Calculated properties

## Au5Pt (P-62m)
HSE06 results
conventional cell volume: 102.9 Å³
number of formula units Z: 1

## rhombohedral TlDyTe2 (R-3m)
r2SCAN results
conventional cell volume (hexagonal axes, 12 atoms): 417.4 Å³
volume per atom: 34.78 Å³

## tetragonal InCoO2 (P41212)
PBE+U results
conventional cell volume: 246.9 Å³
number of formula units Z: 4

## orthorhombic CoCu3 (Pmmm)
PBEsol results
conventional cell volume (4 atoms): 44.45 Å³